Computed values

Calculations on PdIrTi (Cmcm, No. 63) with r²SCAN yield an ε_2 at 0.5 eV excluding the intraband (Drude) term of 38, an ε_2 at 0.75 eV excluding the intraband (Drude) term of 41, an ε_2 at 1 eV excluding the intraband (Drude) term of 45, an ε_2 at 1.25 eV excluding the intraband (Drude) term of 34, an ε_2 at 1.5 eV excluding the intraband (Drude) term of 28 and an ε_2 at 2 eV excluding the intraband (Drude) term of 33.
With r²SCAN, we obtain for MgIr (Pm-3m) an unscreened Drude plasma frequency ħω_p of 8.50 eV, a lowest volume plasmon energy E_p of 16.51 eV, a negative of the ratio of the real to the imaginary part of the permittivity at 633 nm of 1.9, a solar absorptance α_s (opaque) of 24 %, a daylight transmittance of a 10 nm film of 45 % and an interband ε_2 averaged over 800–2500 nm of 4.1.
With HSE06, we obtain for CaSr2Li4As4 (Immm, No. 71) a theoretical smallest valence-to-conduction band separation at the same k-point of 0.66 eV, a theoretical band-gap energy (incl. SOC) of 0.27 eV and a theoretical direct band gap with SOC of 0.59 eV.
Calculations on c-boron phosphide (110) with r²SCAN yield a surface ionization energy of 5.7 eV.